| Formula | Symmetry | Method | Result |
|---|---|---|---|
| K3MgNp2O9 | P-3m1 | HSE06 | maximum magnitude of the atomic-sphere moment μ(Np) 0.98 Bohr magnetons |
| Rb2NbNiS4 | Fddd | HSE06 | maximum magnitude of the atomic-sphere moment μ(Ni) 0.93 Bohr magnetons |
| Sr3CaCoO6 | R-3c | HSE06 | maximum magnitude of the atomic-sphere moment μ(Co) 1.13 Bohr magnetons |
| Mn2P5O16 | P2/c | HSE06 | maximum magnitude of the atomic-sphere moment μ(Mn) 3.03 Bohr magnetons |
| Mg2Rh3O8 | C2/m | HSE06 | maximum magnitude of the atomic-sphere moment μ(Rh) 0.53 Bohr magnetons; maximum magnitude of the atomic-sphere moment μ(O) 0.40 Bohr magnetons |
| SrLaMnTiO6 | P1 | HSE06 | maximum magnitude of the atomic-sphere moment μ(Mn) 3.30 Bohr magnetons |
| SrCrSn2F8 | Pmmm | HSE06 | maximum magnitude of the atomic-sphere moment μ(Cr) 3.24 Bohr magnetons |
| Rb3Ca2CuCl9 | C2/m | HSE06 | maximum magnitude of the atomic-sphere moment μ(Cu) 0.71 Bohr magnetons |